Computed values

We ran r²SCAN on LaCu2AlSe4 (P3_121) and found that its magnetization M is 0.0 μB/atom.